DFT results

compound & space group & functional & result \\
\hline
C6 Hf3 Nb1 Ta2 & P-3m1, No. 164 & PBEsol & cell volume V 138.4 Å³; number of formula units Z 1 \\
Bi1 Cs1 F6 Na2 & R3, No. 146 & PBEsol & cell volume V (hexagonal axes, Z = 3) 522.9 Å³ \\